{"compound": "LuS4Te2Y3", "space_group": "P1", "system": "Cm order", "method": "PET-OMAD-S+D3(BJ) (machine-learned potential)", "energy relative to the C2 order [meV/atom]": 2.077}
{"compound": "Cr2GaMn3", "space_group": "P4/mmm", "method": "HSE06 hybrid DFT", "calculated band gap [eV]": 0.0}
{"compound": "La5AlSi2O13", "space_group": "Pm", "method": "HSE06 hybrid DFT", "calculated band gap [eV]": 6.1}
{"compound": "LaRu2Sb2", "space_group": "P4/nmm", "method": "r2SCAN meta-GGA", "volume [Å³/atom]": 22}
{"compound": "Ca2CuO3", "space_group": "Immm", "system": "at 300 K", "method": "r2SCAN meta-GGA", "frequency below which heat is carried (50%) [cm-1]": 111, "frequency below which heat is carried (90%) [cm-1]": 272}
{"compound": "C2H10Li2N2O8S2", "space_group": "C2/c", "method": "r2SCAN with spin–orbit coupling", "valence spin splitting [meV]": 0.00, "valence spin splitting coefficient α [eV Å]": 0.00, "conduction spin splitting [meV]": 0.00, "conduction spin splitting coefficient α [eV Å]": 0.00}
{"compound": "Ga(010)/SrHfO3(001)", "method": "r2SCAN+rVV10 with HSE06 band edges", "electron barrier [eV]": 1.96}
{"compound": "Fe15Ni", "space_group": "Pm-3m", "method": "r2SCAN meta-GGA", "interband ε2 (3 eV)": 14, "interband ε2 (5 eV)": 6.5}
{"compound": "RbS4Tl", "space_group": "P1", "method": "r2SCAN+rVV10", "density [g/cm³]": 4.06, "energy above competing phases [meV/atom]": 33, "cohesive energy [eV/atom]": 3.07}
{"compound": "AgCdCuSiTe4", "space_group": "I-4", "method": "r2SCAN+rVV10", "isochoric specific heat at 298 K [J/(g K)]": 0.231}
{"compound": "CoEr4Mg", "space_group": "F-43m", "method": "r2SCAN+DMFT at 600 K with a fixed double counting", "remark": "4f levels left out", "magnetic ions' share of the states at the poorer edge of the gap by DMFT, taken as 0 if there is no gap or a wide band sets it [%]": 0.00}
{"compound": "Hf3SnO8", "space_group": "P2", "system": "holes", "method": "HSE06 with spin–orbit coupling", "highest power factor over relaxation time (300 K) [×10¹⁰ W/(m K² s)]": 20, "highest power factor over relaxation time (600 K) [×10¹⁰ W/(m K² s)]": 32, "highest power factor over relaxation time (900 K) [×10¹⁰ W/(m K² s)]": 35}
{"compound": "CoPt2", "space_group": "Cmcm", "method": "r2SCAN meta-GGA", "states at the Fermi level [per eV per atom]": 0.71}
{"compound": "FeGaRhRu", "space_group": "F-43m", "method": "r2SCAN meta-GGA", "colour CIELAB (L*)": 80, "colour CIELAB (a*)": 1, "colour CIELAB (b*)": -5, "colour CIELAB (C*)": 5}
{"compound": "As2IrLa2O2Pd", "space_group": "P-4m2", "method": "r2SCAN meta-GGA", "unscreened plasma energy of free electrons [eV]": 3.65, "least unscreened plasma energy over polarisations [eV]": 0.44, "lowest plasmon [eV]": 1.67, "width of clear window above plasmon [eV]": 0.25, "sunlight absorbed by an opaque piece [%]": 56, "daylight through a 10 nm film [%]": 55}
{"compound": "BaFe2O4", "space_group": "P63", "method": "r2SCAN meta-GGA", "strength of the strongest infrared line [km/mol per formula unit]": 937, "strength per volume of all the infrared lines [km/mol per Å³]": 41.15, "share of the strongest infrared line in the strength of all [%]": 20, "highest vibration at Γ, without the longitudinal shift [cm⁻¹]": 750}
{"compound": "monolayer WSSe (S side down) on TiTe2", "method": "r2SCAN+rVV10 with HSE06 band edges", "remark": "this method failed a lab check: a barrier's change between two contacts, against spectra", "electron barrier [eV]": 0.959, "hole barrier [eV]": 0.971}
{"compound": "Au2Na", "space_group": "Fd-3m", "method": "r2SCAN meta-GGA", "electron phonon coupling lambda": 0.30, "three lowest branches share of lambda [%]": 41, "superconducting temperature [K]": 0.00, "superconducting temperature anisotropic [K]": 0.00, "Sommerfeld coefficient with phonon enhancement [mJ/(K² mol of formula units)]": 2.2, "states of both spins at Fermi level [per eV per atom]": 0.24}
{"compound": "BiCO3", "space_group": "R-3m", "method": "r2SCAN+rVV10", "energy above hull [meV/atom]": 63, "cohesive energy [eV/atom]": 5.11, "density [g/cm³]": 6.72, "formation energy with spin-orbit coupling [eV/atom]": -1.295}
{"compound": "LaMn4Si2", "space_group": "P42/mnm", "method": "r2SCAN meta-GGA", "field gradient Vzz (La) [×10²¹ V/m²]": 1.74, "field gradient's asymmetry (La)": 0.07, "quadrupole coupling size (La) [MHz]": 8.65, "highest NQR line (La) [MHz]": 1.85, "field gradient Vzz (Mn) [×10²¹ V/m²]": 2.00, "field gradient's asymmetry (Mn)": 0.46}
{"compound": "ordered Zr2In0.5Ga0.5C", "space_group": "R-3m", "method": "r2SCAN meta-GGA", "energy of formation [eV/atom]": -0.8}
{"compound": "Ca3O6Pu", "space_group": "R-3", "method": "r2SCAN shifted to the HSE06 gap", "onset of direct absorption at 1 per μm [eV]": 2.96, "calculated onset above band gap [eV]": 0.11, "onset of direct absorption at 10 per μm [eV]": 4.37, "direct absorption at 589 nm [per μm]": 0.00, "efficiency of an ideal solar cell 0.5 μm thick by direct absorption [%]": 2.9}
{"compound": "BaRh3In2", "space_group": "P6/mmm", "method": "r2SCAN meta-GGA", "mean Bader charge (Ba) [e]": 1.25, "mean Bader charge (Rh) [e]": -0.69, "mean Bader charge (In) [e]": 0.41}
{"compound": "AlGaMgO4", "space_group": "P4122", "method": "HSE06 hybrid DFT", "calculated least direct gap [eV]": 5.60, "calculated band gap with spin-orbit coupling [eV]": 5.59}